PBEsol predicts that CaFeS2O8 (space group C2/m) has a cell volume of 299.8 Å³ and a number of atoms in the cell of 24.
r2SCAN gives K₂Ca₄Si₈O₂₁ (space group P1̄, No. 2) a unit cell volume of 480.9 Å³ and a number of formula units Z of 1.
r2SCAN gives Y₂CuSe (space group Cmcm, No. 63) a unit cell volume (16 atoms) of 368.3 Å³.
Stillinger-Weber (force field) gives Cd₂Zn₄S₅Se (space group R3m, No. 160) a unit cell volume (hexagonal axes) of 786.1 Å³ and a number of formula units Z of 3.
r²SCAN+U+rVV10 gives TlPbMnCl₅ (space group C2/c, No. 15) a conventional cell volume (Z = 4) of 989.1 Å³.
PET-OMat-S (machine-learned potential) predicts that AgCrSTe (space group Cm, No. 8) has a volume of the conventional unit cell of 176.0 Å³, a number of formula units Z of 2 and a volume per atom of 22.00 Å³.
r²SCAN+rVV10 predicts that K₃Ag₃Nb₂S₈ (space group C2/c, No. 15) has a unit cell volume (64 atoms) of 1718 Å³.
r2SCAN gives Sr₂VO₄F (space group P2₁/c, No. 14) a unit-cell volume (Z = 4) of 478.7 Å³.
r2SCAN predicts that Ca₃La (space group P4/nmm, No. 129) has a cell volume (Z = 2) of 336.4 Å³ and a volume per atom of 42.05 Å³.
PBE predicts that ScTaCo₂Sb₂ (space group R3m, No. 160) has a unit cell volume (hexagonal axes) of 325.8 Å³ and a number of formula units Z of 3.
r2SCAN predicts that BaCaBiSbO₆ (space group P222, No. 16) has a cell volume V (Z = 4) of 594.0 Å³ and a volume per atom of 14.85 Å³.
vdW-DF-cx gives WMoVS6 (space group Cm) a unit-cell volume (18 atoms) of 308.4 Å³.